Computed values

Within HSE, triclinic C₉H₈Cl₃NO₂ (P1̄, no. 2) is found to have a calculated band gap of 3.98 eV. rhombohedral Fe₆SnSi (R3̄m, no. 166) was studied in LAK, where its calculated band gap equals 0.00 eV. monoclinic Cu₂HgSnSeTe₃ (Cm, no. 8) was studied in HSE (remark: doubtful), where its calculated band gap equals 0.36 eV. Within r²SCAN, tetragonal Fr₃InGa₈ (I4̄m2, no. 119) is found to have a calculated band gap of 0.33 eV. monoclinic Zn₅CdS₅Se (P2, no. 3) was studied in HSE, where its calculated band gap equals 2.80 eV. orthorhombic Mg₃Rh₂Ni (Cmmm, no. 65) was studied in r2SCAN+rVV10, where its calculated band gap equals 0.00 eV. monoclinic CdInGaSe₂Te₂ (C2, no. 5) (at p = 3 GPa) was studied in AM05, where its calculated band gap equals 1.04 eV. Within r2SCAN+rVV10, tetragonal MgCd₄Se₅ (I4̄, no. 82) is found to have a calculated band gap of 1.45 eV.